{"formula": "SrPd₃Pt₂", "sg": "P6/mmm, #191", "xc": "r2SCAN", "mean Bader basin volume V_Bader of Sr [Å³]": 17.5, "mean Bader basin volume V_Bader of Pd [Å³]": 18.3, "mean Bader basin volume V_Bader of Pt [Å³]": 19.9}
{"formula": "KMg₂BO₃Cl₂", "sg": "R32, #155", "xc": "HSE06", "average volume per atom [A^3/atom]": 21.6}
{"formula": "SrCaF4", "sg": "P4/mmm", "xc": "r²SCAN + SOC", "spin splitting of the valence band [meV]": 0.00, "valence-band linear Rashba/Dresselhaus spin-splitting coefficient [eV Å]": 0.00, "conduction band spin-splitting energy [meV]": 0.00, "k-linear conduction-band spin-splitting coefficient [eV Å]": 0.00}
{"formula": "Mg₂ScSn", "sg": "P4/mmm, #123", "case": "(001)-plane biaxial strain: +1.2%", "xc": "r2SCAN", "average volume per atom [A^3/atom]": 22.1}
{"formula": "Sc3Mg3IrGe2", "sg": "P-62m", "xc": "r2SCAN", "unscreened free-carrier plasma energy ħω_p [eV]": 2.76, "lowest bare plasma energy over all polarisations [eV]": 2.51, "ħω of the lowest plasmon [eV]": 15.08, "solar absorptance αs (opaque) [%]": 49, "visible light transmission (VLT) through a 10 nm film [%]": 30, "width of the photon-energy range with hyperbolic dispersion [eV]": 0.00}
{"formula": "RbMgMnCl₅", "sg": "C2/c, #15", "xc": "r²SCAN+U+rVV10", "average volume per atom [A^3/atom]": 26.8}
{"formula": "CoRhNbO₆", "sg": "P4₂nm, #102", "xc": "r²SCAN+U", "resistivity × MFP, worst axis [×10⁻¹⁶ Ω m²]": 787, "transport spin polarization Pt [%]": -100}
{"formula": "BeZnSn₂As₄", "sg": "I4̄2m, #121", "xc": "r²SCAN + SOC", "remark": "The undoped crystal's own electrons and holes change the coefficient by 10 μV/K or more up to 10¹⁸ per cm³ at 600 K and up to 10¹⁹ at 900 K, and the second set's often at heavier doping and lower temperature too. Those values, of which some even have their sign reversed, hang on the gap, and on giving electrons and holes the same relaxation time. r2SCAN usually makes a gap too narrow. HSE06 gives these bands a gap of 0.73 eV", "Sa (undoped, 300 K) [μV/K]": -196, "Sa (undoped, 600 K) [μV/K]": -196, "Sa (undoped, 900 K) [μV/K]": -161, "Sc (undoped, 300 K) [μV/K]": -375, "Sc (undoped, 600 K) [μV/K]": -219, "Sc (undoped, 900 K) [μV/K]": -150}
{"formula": "CaTiSeO₆", "sg": "P312, #149", "xc": "r2SCAN", "density [g/cm³]": 4.021, "average distance from each atom to its closest neighbor [Å]": 1.886, "length of lattice vector a [Å]": 5.006, "c-axis lattice parameter [Å]": 5.002, "mean bond length between the Ti site and its 6 nearest neighbours [Å]": 1.958}
{"formula": "MoP (molybdenum phosphide)", "sg": "I4₁md, #109", "case": "(0 0 1)-oriented surface, top layer P, then Mo and, on the other side, top layer Mo, then P", "xc": "r2SCAN", "mean E_surf [J/m²]": 2.00, "mean direction-averaged surface stress (tensile positive) [N/m]": -0.7}
{"formula": "Ba₂Ti₂O₅", "sg": "Pmmm, #47", "xc": "r²SCAN+U", "visible light transmission (VLT) through a 10 nm film [%]": 86, "width of the photon-energy range with hyperbolic dispersion [eV]": 0.23, "average interband dielectric loss factor ε″ over the 800–2500 nm band": 2.4}
{"formula": "ordered Rb₀.₅K₀.₅TlTe", "sg": "P3̄m1, #164", "xc": "r²SCAN shifted to the HSE06 gap + SOC", "calculated absorption onset relative to the band gap [eV]": 0.10, "direct absorption edge (α = 10 μm⁻¹) [eV]": 1.94, "direct-transition absorption coefficient α(589 nm) [per μm]": 20, "η_max of an ideal 0.5 μm thick solar cell (direct transitions only) [%]": 29.4}